First-principles data

With r2SCAN, we obtain for sillimanite (Al2SiO5) (Pnma) an isochoric heat capacity (50 K) of 7.2 J/(mol K), an isochoric heat capacity (100 K) of 32.0 J/(mol K), an isochoric heat capacity (200 K) of 85.6 J/(mol K), an isochoric heat capacity (298 K) of 122.4 J/(mol K), an isochoric heat capacity (600 K) of 171.2 J/(mol K) and an isochoric heat capacity (1000 K) of 188.0 J/(mol K). Experiment gives it a heat capacity of 124.52 J/(mol K) (sillimanite, 298 K). With r2SCAN, we obtain for Ba3GdRe2O9 (P63/mmc) an isochoric heat capacity (50 K) of 88 J/(mol K), an isochoric heat capacity (100 K) of 176 J/(mol K), an isochoric heat capacity (200 K) of 272 J/(mol K), an isochoric heat capacity (298 K) of 315 J/(mol K), an isochoric heat capacity (600 K) of 357 J/(mol K) and an isochoric heat capacity (1000 K) of 368 J/(mol K). Calculations on BaCd2C3N6 (No. 12) with PBEsol yield a mean electronic relative permittivity of 4.251, a mean linear thermal expansion coefficient at 300 K of 8.526 10⁻⁶/K, a mean Grüneisen parameter at 300 K of 0.924, a heat capacity at constant pressure at 300 K of 213.4 J/(mol K), an entropy at 298.15 K of 275.9 J/(mol K) and a long-wavelength refractive index (mean over directions) of 2.062. With r2SCAN, we obtain for CaCo2Zn9 (No. 141) an energy above hull of 53 meV/atom, a cohesive energy of 2.19 eV/atom, a states at Fermi level of 0.42 per eV per atom, an unenhanced Sommerfeld coefficient of 11.8 mJ/(mol K²) and a density of 6.92 g/cm³. With r²SCAN with the coupling to phonons, we obtain for cubic NbC a Sommerfeld coefficient γ in r2SCAN, with any correction for spin-orbit coupling of 3.30 mJ/(mol K²). As measured, NbC (Fm-3m) has a Sommerfeld coefficient of 2.6 mJ/(mol K²) (low-temperature specific heat). With first-order quasi-harmonic phonons in HSE06 (with r²SCAN's k-mesh correction), we obtain for MgAgAs-type TiPtGe a Reuss bulk modulus at 300 K by HSE06 of 169.4 GPa, a mean linear thermal expansion from 300 to 1000 K by HSE06 of 7.1 10⁻⁶/K, a mean linear thermal expansion at 300 K by HSE06 of 6.7 10⁻⁶/K, a mean Grüneisen parameter at 300 K by HSE06 of 1.57, a heat capacity at constant pressure at 300 K by HSE06 of 69.6 J/(mol K) and a thermal pressure coefficient at 300 K by HSE06 of 3.44 MPa/K. Calculations on CrCl6 (No. 162) (with the lattice vectors of MoCl6) with PBEsol+DMFT yield an electronic heat capacity coefficient γ of 33.607 mJ/(mol K²). With r²SCAN+U, we obtain for CaCoP4O12 (C2/c) a vibrational entropy (50 K) of 22 J/(mol K), a vibrational entropy (100 K) of 76 J/(mol K), a vibrational entropy (200 K) of 191 J/(mol K), a vibrational entropy (298 K) of 293 J/(mol K), a vibrational entropy (600 K) of 527 J/(mol K) and a vibrational entropy (1000 K) of 734 J/(mol K). With r²SCAN+rVV10, we obtain for Bi3Se4 (No. 166) a static bulk modulus of 34 GPa, a heat capacity at constant pressure at 300 K of 177.1 J/(mol K), a specific heat at 300 K of 0.188 J/(g K) and an electrons part of heat capacity of 2.1 J/(mol K). Calculations on CoGe (Pnma) with r2SCAN yield a vibrational entropy (50 K) of 2.6 J/(mol K), a vibrational entropy (100 K) of 13.6 J/(mol K), a vibrational entropy (200 K) of 37.2 J/(mol K), a vibrational entropy (298 K) of 54.6 J/(mol K), a vibrational entropy (600 K) of 87.8 J/(mol K) and a vibrational entropy (1000 K) of 113.0 J/(mol K). With r2SCAN, we obtain for Th3AgC (Cmcm) an energy above hull of 0.0 meV/atom, a cohesive energy of 5.91 eV/atom, a states at Fermi level of 0.77 per eV per atom, an unenhanced Sommerfeld coefficient of 9.10 mJ/(mol K²), a density of 10.83 g/cm³ and a formation energy with spin-orbit coupling of -0.262 eV/atom. With r2SCAN, we obtain for ZrZn3 (No. 59) an energy above hull of 19 meV/atom, a cohesive energy of 2.83 eV/atom, a states at Fermi level of 0.53 per eV per atom, an unenhanced Sommerfeld coefficient of 5.00 mJ/(mol K²) and a density of 7.36 g/cm³. With r2SCAN, we obtain for V4RuIr5 (No. 123) an energy above hull of 92 meV/atom, a cohesive energy of 6.51 eV/atom, a states at Fermi level of 0.99 per eV per atom, an unenhanced Sommerfeld coefficient of 23.2 mJ/(mol K²), a density of 15.36 g/cm³ and a formation energy with spin-orbit coupling of -0.451 eV/atom. With r2SCAN, we obtain for Zr2VPd4As4 (No. 6) an energy above hull of 29 meV/atom, a cohesive energy of 4.76 eV/atom, a states at Fermi level of 0.33 per eV per atom, an unenhanced Sommerfeld coefficient of 8.6 mJ/(mol K²) and a density of 8.26 g/cm³. Calculations on Pd5AuAs2 (No. 71) with r2SCAN yield an energy above hull of 42 meV/atom, a cohesive energy of 4.00 eV/atom, a states at Fermi level of 0.41 per eV per atom, an unenhanced Sommerfeld coefficient of 7.84 mJ/(mol K²), a density of 11.06 g/cm³ and a formation energy with spin-orbit coupling of -0.283 eV/atom. Calculations on TiPdAu (No. 107) with PBEsol+DMFT yield an electronic heat capacity coefficient γ of 4.050 mJ/(mol K²).